Computed values

Ba1 La2 O7 Ru1 [No. 14] by r2SCAN shifted to the HSE06 gap -> refractive index in the long-wavelength limit 2.82, optical dielectric constant 7.95, index of refraction n for 589 nm light 2.81, Δn(λ → ∞) 0.580, birefringence at a wavelength of 589 nm 0.828, lowest photon energy with direct absorption coefficient α_dir ≥ 1 μm⁻¹ 1.31 eV
Ac1 B2 Br1 O4 [No. 2] by r2SCAN shifted to the HSE06 gap -> refractive index in the long-wavelength limit 1.81, optical dielectric constant 3.26, index of refraction n for 589 nm light 1.83, Δn(λ → ∞) 0.029, birefringence at a wavelength of 589 nm 0.029, Abbe number V_d 48
MgIn2SnAs4 [I-42m] by r2SCAN+rVV10 shifted to the HSE06 gap -> refractive index in the long-wavelength limit 3.24, optical dielectric constant 10.5, index of refraction n for 589 nm light 3.81, Δn(λ → ∞) 0.020, birefringence at a wavelength of 589 nm 0.053, lowest photon energy with direct absorption coefficient α_dir ≥ 1 μm⁻¹ 0.99 eV
Cs2TlI3 [Immm] by r2SCAN shifted to the HSE06 gap + SOC -> refractive index in the long-wavelength limit 1.90, optical dielectric constant 3.62, index of refraction n for 589 nm light 1.99, Δn(λ → ∞) 0.023, birefringence at a wavelength of 589 nm 0.032, Abbe number V_d 14
SnNb3(PO4)6 [R3] by r2SCAN shifted to the HSE06 gap -> refractive index in the long-wavelength limit 2.09, optical dielectric constant 4.38, index of refraction n for 589 nm light 1.56, Δn(λ → ∞) 0.274, birefringence at a wavelength of 589 nm 0.345, lowest photon energy with direct absorption coefficient α_dir ≥ 1 μm⁻¹ 1.06 eV
Ca3 O8 Ta2 [No. 88] by r2SCAN shifted to the HSE06 gap -> refractive index in the long-wavelength limit 1.94, optical dielectric constant 3.77, index of refraction n for 589 nm light 1.98, Δn(λ → ∞) 0.005, birefringence at a wavelength of 589 nm 0.005, Abbe number V_d 39
As1 Br6 Ni1 Rb1 [No. 149] by r2SCAN+U+rVV10 shifted to the HSE06 gap -> refractive index in the long-wavelength limit 2.06, optical dielectric constant 4.24, index of refraction n for 589 nm light 2.16, Δn(λ → ∞) 0.071, birefringence at a wavelength of 589 nm 0.093, Abbe number V_d 13
Ba3 Ca2 Sr1 Te6 [No. 12] by r2SCAN+rVV10 shifted to the HSE06 gap -> refractive index in the long-wavelength limit 2.38, optical dielectric constant 5.65, index of refraction n for 589 nm light 2.58, Δn(λ → ∞) 0.013, birefringence at a wavelength of 589 nm 0.024, lowest photon energy with direct absorption coefficient α_dir ≥ 1 μm⁻¹ 2.87 eV